Calculated properties

BeCd3Te3Se (No. 160)
functional: r²SCAN+D3(BJ)
unit cell volume (hexagonal axes): 705.6 Å³
number of atoms in the cell: 24

VCr3 (Fm-3m)
functional: r²SCAN
unit cell volume: 205.1 Å³
number of formula units Z: 4
volume per atom: 12.82 Å³

WMoCuAl9 (P312)
functional: MS0
unit cell volume: 178.8 Å³
number of formula units Z: 1
volume per atom: 14.90 Å³

BaSrPb2O6 (Imm2)
functional: r²SCAN
unit cell volume: 306.5 Å³
number of atoms in the cell: 20

PbTaO3 (No. 221)
functional: optB88-vdW
unit cell volume (Z = 1): 67.76 Å³

BaSr4La4 (No. 139)
functional: SevenNet-l3i5 (machine-learned potential)
unit cell volume (18 atoms): 824.2 Å³
volume per atom: 45.79 Å³

HfCrN2 (P-6m2)
functional: GGA-PBEsol
unit cell volume: 39.66 Å³
number of formula units Z: 1

CdZn11Mo12O48 (No. 5)
functional: r²SCANh
unit cell volume (Z = 2): 1580 Å³
volume per atom: 10.97 Å³

HfNi5 (F-43m)
functional: HSE
unit cell volume (24 atoms): 296.4 Å³

CuS (F-43m)
functional: r²SCAN
unit cell volume: 137.7 Å³
number of atoms in the cell: 8
volume per atom: 17.22 Å³

SnBiSbSe4 (R3m)
functional: LDA
unit cell volume (hexagonal axes): 563.3 Å³
number of formula units Z: 3
volume per atom: 26.82 Å³

CGe2Si5 (No. 156)
functional: r²SCAN
unit cell volume (Z = 1): 147.6 Å³